When Co5SbO8 (#15) is calculated with r2SCAN+U, the mean phonon frequency ⟨ω⟩ for Co atoms is 215 1/cm, the mean phonon frequency ⟨ω⟩ for Sb atoms is 237 1/cm and the mean phonon frequency ⟨ω⟩ for O atoms is 449 1/cm.
We ran r²SCAN on CaNi12P6 (#166) and found that its Drude plasma energy ħΩ_p is 2.17 eV, its rms Fermi velocity ⟨v_F²⟩^(1/2) is 1.89 ×10⁵ m/s, its electrical resistivity times electron MFP is 22.7 ×10⁻¹⁶ Ω m², its smallest intraband plasma frequency is 2.16 eV, its maximum plasma frequency is 2.20 eV and its ρλ product along the best axis is 22.2 ×10⁻¹⁶ Ω m².
When AuNaS (Cmcm) is calculated with GGA-PBEsol, the density is 6.146 g/cm³, the average nearest-neighbour interatomic distance is 2.472 Å, the unit-cell parameter a is 5.508 Å, the cell length b is 7.010 Å, the lattice parameter c is 7.054 Å and the mean Na-site bond distance (CN = 3) is 2.846 Å.
We ran HSE on Zn3Al (#221) and found that its DOS near EF (about ±0.4 eV) is 0.270 states/eV per atom.
We ran r2SCAN with the coupling to phonons on ZrMo2B2 (#127) (spin-orbit: if heavy) and found that its γ (r2SCAN, with SOC correction if any) is 4.79 mJ/(mol K²).
We ran r²SCAN on PtCu7 (#225) and found that its unscreened plasma energy of the conduction electrons is 6.20 eV, its localized surface plasmon resonance quality factor −ε1/ε2 at 633 nm is 0.85, its absorptance averaged over the solar spectrum in the opaque limit is 27 %, its light transmittance τv of a 10 nm layer is 27 % and its average interband dielectric loss factor ε″ over the 800–2500 nm band is 48.
We ran DD-PBE0 on LiH2OCl (#51) and found that its theoretical lowest direct bandgap is 8.896 eV.
When Al on Hf's site next to Mg on Hf's site in HfO2 (Pca21) is calculated with r²SCAN (remark: the host may rearrange around Al_Hf–Mg_Hf(-1)), the metastable (2-/1-) defect level above the top of the valence band is 0.99 eV.
When a random substitutional alloy of Cu0.375Ag0.625GaSe2 (#122) is calculated with HSE, the theoretical Eg is 1.3 eV.
When the GaAs0.875Sb0.125/In0.125Al0.25Ga0.625As heterojunction on a (001) GaAs substrate is calculated with HSE06+SOC, the Ec(In0.125Al0.25Ga0.625As) - Ec(GaAs0.875Sb0.125) is 0.127 eV, the Ev(GaAs0.875Sb0.125) - Ev(In0.125Al0.25Ga0.625As) is 0.295 eV, the theoretical Eg(GaAs0.875Sb0.125) is 1.06 eV and the theoretical Eg(In0.125Al0.25Ga0.625As) is 1.48 eV.
When MgMn2Sn2O5 (#8) is calculated with GGA-PBEsol (remark: not the ground state), the enthalpy of formation is -1.4 eV per atom.
We ran r²SCAN on NiCuSn2 (#164) and found that its real part of the dielectric function at 633 nm is -5.2 and its imaginary relative permittivity (2nk) at 633 nm is 22.
We ran r2SCAN+rVV10 with HSE06 band edges on the HfS2(0001) (P-3m1)/SrAl4O7(100) (C2/c) heterojunction and found that its Ev(HfS2) - Ev(SrAl4O7) is -0.30 eV and its Ec(HfS2) - Ec(SrAl4O7) is -4.04 eV.
We ran r²SCAN on YPt2CuGa (#119) and found that its absorption cross section per particle volume (C_abs/V) for a small sphere immersed in water, 400 to 700 nm is 21 μm²/μm³ and its absorption cross section per particle volume (C_abs/V) for a small sphere immersed in water, 700 to 1350 nm is 5.0 μm²/μm³.
When Cs6Mn3Cl14 (#143) is calculated with r2SCAN+U+rVV10, the energy above hull (E_hull) is 73 meV per atom and the density is 3.01 g/cm³.
We ran r²SCAN on Y3Ir2Zn (#123) (same cell size and shape as Y3Ir2Au) and found that its polarization-averaged intraband plasma energy is 4.237 eV, its intraband plasma energy for polarisation parallel to the basal plane is 4.544 eV, its ħω_p,c is 3.543 eV, its (ρλ)_avg over directions is 15.09 10⁻¹⁶ Ω m², its resistivity–mean free path product in the basal plane is 13.14 10⁻¹⁶ Ω m² and its product of resistivity and electron mean free path along the c direction is 21.46 10⁻¹⁶ Ω m².
When Lu3Zr/amorphous ZrO2 is calculated with r2SCAN with HSE06 band edges (remark: a learned potential made the glass; doubtful), the ΦBp is 4.37 eV.
When Y2ScAlC (#123) is calculated with r²SCAN, the absorption cross section per particle volume (C_abs/V) for a small sphere immersed in water, 400 to 700 nm is 13 μm²/μm³ and the absorption cross section per particle volume (C_abs/V) for a small sphere immersed in water, 700 to 1350 nm is 4.6 μm²/μm³.
We ran r²SCAN on the (101) FeIr3 surface (#139) (outermost layer a half layer of Fe, subsurface Ir) and found that its isotropic part of the surface stress tensor (positive for tension) is 2.5 N/m.
When Rb2HgTeO4 (#82) is calculated with r2SCAN+rVV10, the Rb 4p orbital occupancy per atom is 6.0, the occupied Rb 4p band center relative to the valence band maximum is -9.52 eV, the Hg 5d orbital occupancy per atom is 10, the occupied Hg 5d band center relative to the valence band maximum is -4.29 eV, the Te 5s orbital occupancy per atom is 0.7 and the occupied Te 5s band center relative to the valence band maximum is -8.41 eV.
When CrV2CN2 (#69) ((001) biaxial strain, ε∥ = +1%, ε⊥ = 0) is calculated with GGA-PBEsol, the DOS near EF (about ±0.4 eV) is 0.742 states/eV per atom, the maximum atom-resolved spin moment is 1.283 μB, the E_strain is 4.131 meV per atom and the avg. in-plane stress (+ = tension) is 7.773 GPa.
When Fe2Ir3 (#166) is calculated with r²SCAN, the shear modulus is 140 GPa and the Young's modulus (Y) is 359 GPa.
We ran r2SCAN+rVV10 on BaHTe (#160) and found that its avg. Bader vol. (Ba) is 28.5 Å³, its avg. Bader vol. (H) is 6.5 Å³ and its avg. Bader vol. (Te) is 52.8 Å³.
When n-type conduction in P4ON6 (#58) is calculated with HSE06+SOC, the (S²σ/τ)_max at T = 300 K is 13 ×10¹⁰ W/(m K² s), the (S²σ/τ)_max at T = 600 K is 31 ×10¹⁰ W/(m K² s) and the (S²σ/τ)_max at T = 900 K is 51 ×10¹⁰ W/(m K² s).
We ran r²SCAN on Ba2SrAg6 (P6/mmm) and found that its interband imaginary permittivity ε″ at 0.5 eV is 34, its interband imaginary permittivity ε″ at 0.75 eV is 28, its interband imaginary permittivity ε″ at 1 eV is 14, its interband imaginary permittivity ε″ at 1.25 eV is 16, its interband imaginary permittivity ε″ at 1.5 eV is 22 and its interband imaginary permittivity ε″ at 2 eV is 12.
When AgMn2PaO6 (R3) is calculated with r2SCAN+U, the VBM offset between the two spin channels is 0.46 eV and the conduction band edge splitting ΔEc between spin channels is 1.17 eV.
We ran r2SCAN+rVV10 on C28H28N2O8 (#2) and found that its energy above hull (E_hull) is 196 meV per atom, its cohesion energy is 5.02 eV per atom and its density is 1.41 g/cm³.
When GaInNAs (#31) (ε_biax = -2% in the (001) plane) is calculated with r²SCAN, the wavenumber of the lowest-lying optical phonon at the Brillouin zone centre (negative if imaginary) is 72.35 1/cm.
We ran r2SCAN with HSE06 band edges on Rh3Mo/amorphous HfO2 (remark: a learned potential made the glass; doubtful) and found that its ΦBp is 3.457 eV.
We ran r²SCAN on LiSr2BiO (P4/mmm) and found that its electron density-of-states effective mass is 0.18 mₑ, its effective density of states for electrons at T = 300 K is 2e+18 cm⁻³, its energy separation between the two lowest conduction bands is 1.39 eV, its hole effective mass is 0.14 mₑ, its valence band DOS mass is 0.25 mₑ and its effective DOS Nv (T = 300 K) is 3.2e+18 cm⁻³.
When a neutral vacant iridium site (Va_Ir) (8-fold site) in Y5Ir4In (#123) (40-atom cell, μi = μi(pure element)) is calculated with PET-OMat-S (machine-learned potential), the formation enthalpy is 1.4 eV.
When PdCrF6 (R-3) is calculated with r2SCAN+U, the electron density-of-states effective mass is 11 mₑ, the effective density of states for electrons at T = 300 K is 9.3e+20 cm⁻³, the gap to the next-higher conduction band in the same spin channel is 0.45 eV, the hole effective mass is 3.7 mₑ, the valence band DOS mass is 4.3 mₑ and the effective DOS Nv (T = 300 K) is 2.2e+20 cm⁻³.